The (100) surface of Nb7Ru [I4/mmm] (6.9 Å film) was studied in HSE, where its work function equals 4.65 eV.